Computed values

MgRbSb in P4/nmm
functional: HSE12
calculated band gap: 1.83 eV

BiYO4 in P2_1/c
functional: HSE06 hybrid DFT
calculated band gap: 2.26 eV

Hg3BeSe4 in I-42m
functional: HSE06 hybrid DFT
calculated band gap: 0.80 eV

Cs2TeI in Cmcm
functional: r2SCAN+rVV10
calculated band gap: 0.00 eV

CoGe2 in P4_2/mnm, +1% (001) biaxial strain
functional: AM05
calculated band gap: 0.00 eV
measured: unstrained CoGe2 (phase not stated): band gap = 0 eV (metallic, no gap)

PdHf2S6 in P-1
functional: MS-B86bl
calculated band gap: 0.92 eV

Zr5In3, (110) film, about 8 Å thick ({101} on the underlying tetragonal axes), with Sn for the outermost In
functional: HSE12
calculated band gap: 0.00 eV

Zr7HfC4N in R3m
functional: HSE06 hybrid DFT
calculated band gap: 0.00 eV

Sc2SeSF2 in P4mm, superlattice with a 1 + 1 repeat
functional: HSE06 hybrid DFT
calculated band gap: 1.47 eV

InSnAu4 in Cmmm
functional: HSE06 hybrid DFT
calculated band gap: 0.00 eV

C5H6N2O5 in P-1
functional: HSE06 hybrid DFT
calculated band gap: 3.53 eV

Nb3Co in P4/mmm, on the lattice of Nb3Ru
functional: r2SCAN meta-GGA
calculated band gap: 0.00 eV

BiSc2NbO8 in Cmmm
functional: HSE06 hybrid DFT
calculated band gap: 1.86 eV

NaAlMo2O8 in P-3m1
functional: HSE06 hybrid DFT
calculated band gap: 5.34 eV
measured: NaAlMo2O8 (monoclinic, C2/c): optical gap = 4.5 eV (ceramic, diffuse reflectance)

FeYO3 in R-3c, same cell size and shape as LaFeO3
functional: PBEsol+DMFT
calculated band gap: 3.19 eV
measured: unstrained FeYO3 (Pnma): band gap = 2.58 eV

CoRuTa in P6_3/mmc, +3% strain along [0001], no Poisson relaxation
functional: v2-sregTM
calculated band gap: 0.00 eV

C14H19NO4 in P-1
functional: HSE06 hybrid DFT
calculated band gap: 4.62 eV

Cs3CuF6 in P-1, at 6 GPa
functional: HISS
calculated band gap: 4.76 eV

Sn4Ir3RhBa2 in P-4m2
functional: HSE06 hybrid DFT
calculated band gap: 0.00 eV

VInO4-V, -3% (001) biaxial strain
functional: AM05
calculated band gap: 1.62 eV

GeSiC in P3m1, -3% strain along [0001], no Poisson relaxation
functional: mBEEF
calculated band gap: 0.00 eV

Ti3LaO6 in P2_1/m
functional: r2SCAN+U
calculated band gap: 1.15 eV

SnCs2H6 in Fm-3m
functional: r2SCAN meta-GGA
calculated band gap: 2.21 eV

Ba3YIn2O6 in P-3m1
functional: r2SCAN meta-GGA
calculated band gap: 0.00 eV

Cr2PdKO8 in P-3
functional: r2SCAN meta-GGA
calculated band gap: 0.52 eV

V2CsSbO8 in P2_1/c
functional: r2SCAN meta-GGA
calculated band gap: 3.28 eV

TaRbF6 in R-3m
functional: DD-r2SCANH
calculated band gap: 12.47 eV

Al4PbBaO8 in Pmn2_1
functional: r2SCAN meta-GGA
calculated band gap: 4.63 eV

C13H10BrNO2 in P-1
functional: HSE06 hybrid DFT
calculated band gap: 3.04 eV

calcite (CaCO3)
functional: MS2
calculated band gap: 5.66 eV

Bi3CuLa5 in P6_3/mcm
functional: r2SCAN+rVV10
calculated band gap: 0.00 eV

HgRu2V in Fm-3m, at 10 GPa
functional: HSE06 hybrid DFT
calculated band gap: 0.00 eV